Calculated properties

kieserite-type MgSeO4·H2O (C2/c), p-type conduction | r2SCAN + spin-orbit coupling | max. power factor/τ (T = 300 K) 7.0 ×10¹⁰ W/(m K² s) | max. power factor/τ (T = 600 K) 14 ×10¹⁰ W/(m K² s) | max. power factor/τ (T = 900 K) 17 ×10¹⁰ W/(m K² s)
ClLaS (Pnma) | HSE06 | ΔEf -2.5 eV/atom
AlN3Sc2 (P63/mmc) | r²SCAN | mass per unit volume 3.58 g/cm3 | E_compound − E_competing phases 239 meV/atom | cohesive energy (E_coh) 6.09 eV/atom
ZnAl2SnAs4 (I-42m) | r²SCAN | wavenumber of the lowest-lying optical phonon at the Brillouin zone centre (negative if imaginary) 84.76 cm^-1